DFT results

La₃Ti₂N₆ (space group I4/mmm)
functional: r2SCAN meta-GGA
cell volume per atom: 14.6 Å^3/atom